DFT results

r2SCAN+rVV10 run on Na3GeTe3 [P21/c] finished: energy spacing of the two uppermost valence bands = 0.00 eV
DFT-r2SCAN run on IrSi3As2 [P1] finished: energy spacing of the two uppermost valence bands = 0.40 eV